Formula, Space group, Functional, Valence-band separation E_v1 − E_v2 within the VBM spin channel [eV]
monoclinic CaCoAs2O7, P21/c, r²SCAN+U, 0.00
orthorhombic RuO2F, Pnna, r²SCAN, 0.00
cubic Ba2FeSbO6, Fm-3m, r²SCAN+U, 0.00
cubic Y2MnTe4, Fd-3m, r²SCAN+rVV10, 0.00